{"compound": "In0.125Ga0.875As0.6875P0.3125/Ga0.75Al0.25As interface, (001) orientation, at the in-plane lattice constant of GaAs", "method": "HSE06 with spin–orbit coupling", "electron barrier from the first layer into the second [eV]": 0.149, "hole barrier from the first layer into the second [eV]": 0.0349, "calculated first layer's gap [eV]": 1.44, "calculated second layer's gap [eV]": 1.62}
{"compound": "ZnO/Zn0.875Mg0.125O interface, (0001) orientation, at the in-plane lattice constant of ZnO", "method": "HSE06 with spin–orbit coupling", "electron barrier from the first layer into the second [eV]": 0.167, "calculated first layer's gap [eV]": 2.47, "calculated second layer's gap [eV]": 2.74}
{"compound": "In0.625Ga0.375P/In0.5Al0.5P on GaAs(001)", "method": "HSE06 with spin–orbit coupling", "electron barrier from the first layer into the second [eV]": 0.137, "hole barrier from the first layer into the second [eV]": 0.318, "calculated first layer's gap [eV]": 1.745, "calculated second layer's gap [eV]": 2.199}
{"compound": "Ga0.75In0.25As/GaAs interface, (001) orientation, at the in-plane lattice constant of GaAs", "method": "HSE06 with spin–orbit coupling", "electron barrier from the first layer into the second [eV]": 0.242, "hole barrier from the first layer into the second [eV]": 0.113, "calculated first layer's gap [eV]": 0.950, "calculated second layer's gap [eV]": 1.30}
{"compound": "β-Al0.25In0.25Ga1.5O3/β-Ga2O3 interface, (010) orientation, at the in-plane lattice constant of β-Ga2O3", "method": "a dielectric-dependent hybrid with spin–orbit coupling", "electron barrier from the first layer into the second [eV]": -0.004, "calculated first layer's gap [eV]": 5.016, "calculated second layer's gap [eV]": 5.041}
{"compound": "Ga0.5625Al0.4375As/Al0.25Ga0.75As0.8125P0.1875 interface, (001) orientation, at the in-plane lattice constant of GaAs0.25P0.75", "method": "HSE06 with spin–orbit coupling", "electron barrier from the first layer into the second [eV]": 0.0573, "hole barrier from the first layer into the second [eV]": -0.000762, "calculated first layer's gap [eV]": 1.68, "calculated second layer's gap [eV]": 1.74}
{"compound": "Al0.4375In0.5625P/In0.4375Al0.1875Ga0.375P interface, (001) orientation, at the in-plane lattice constant of GaAs", "method": "HSE06 with spin–orbit coupling", "electron barrier from the first layer into the second [eV]": 0.074, "hole barrier from the first layer into the second [eV]": -0.100, "calculated first layer's gap [eV]": 2.203, "calculated second layer's gap [eV]": 2.177}
{"compound": "Al0.3125Ga0.6875As/GaAs on GaP0.75Sb0.25(001)", "method": "HSE06 with spin–orbit coupling", "electron barrier from the first layer into the second [eV]": -0.229, "hole barrier from the first layer into the second [eV]": -0.180, "calculated first layer's gap [eV]": 1.764, "calculated second layer's gap [eV]": 1.355}
{"compound": "Ga0.0625In0.9375As/InP0.375As0.625 interface, (001) orientation, at the in-plane lattice constant of InAs", "method": "HSE06 with spin–orbit coupling", "electron barrier from the first layer into the second [eV]": 0.173, "hole barrier from the first layer into the second [eV]": 0.108, "calculated first layer's gap [eV]": 0.277, "calculated second layer's gap [eV]": 0.558}
{"compound": "Ge0.1875Si0.8125/Ge interface, (110) orientation, at the in-plane lattice constant of Ge", "method": "HSE06 with spin–orbit coupling", "electron barrier from the first layer into the second [eV]": 0.341, "hole barrier from the first layer into the second [eV]": -0.463, "calculated first layer's gap [eV]": 0.838, "calculated second layer's gap [eV]": 0.716}
{"compound": "Al0.5Ga0.5As0.875Sb0.125/Al0.5625In0.4375P interface, (001) orientation, at the in-plane lattice constant of GaAs", "method": "HSE06 with spin–orbit coupling", "electron barrier from the first layer into the second [eV]": -0.262, "hole barrier from the first layer into the second [eV]": 0.777, "calculated first layer's gap [eV]": 1.66, "calculated second layer's gap [eV]": 2.18}
{"compound": "Ga0.8125In0.1875Sb/Al0.3125In0.6875Sb interface, (001) orientation, at the in-plane lattice constant of Ga0.8125In0.1875Sb", "method": "HSE06 with spin–orbit coupling", "electron barrier from the first layer into the second [eV]": 0.352, "hole barrier from the first layer into the second [eV]": -0.015, "calculated first layer's gap [eV]": 0.372, "calculated second layer's gap [eV]": 0.709}